Computed values

| crystal | space group | method | result |
|---|---|---|---|
| Ta5Nb3Pt2 | Amm2 | r²SCAN+D3(BJ)+SOC | unit cell volume 342.8 Å³; number of atoms in the cell 20 |
| Ca2SiSe4 | P2_1/m | r²SCAN+rVV10 | unit cell volume 351.3 Å³; number of atoms in the cell 14 |
| HfW4N5 | R-3m | r2SCAN meta-GGA | unit cell volume (hexagonal axes, 30 atoms) 312.9 Å³; volume per atom 10.43 Å³ |
| V2Co | I4/mcm | HSE06 hybrid DFT | unit cell volume 146.0 Å³; number of atoms in the cell 12; volume per atom 12.17 Å³ |
| Al2PAs | R3m | GGA-PBEsol | unit cell volume (hexagonal axes, 12 atoms) 264.8 Å³; volume per atom 22.07 Å³ |
| Hf4MoGa | P4/mcc | GGA-PBEsol | unit cell volume 233.6 Å³; number of atoms in the cell 12; volume per atom 19.47 Å³ |
| Ti2Ni3Si4 | Cmce | r2SCAN meta-GGA | unit cell volume (36 atoms) 446.8 Å³ |
| D022 TiAl3 | - | r²SCAN+rVV10 | unit cell volume 124.6 Å³; number of formula units Z 2 |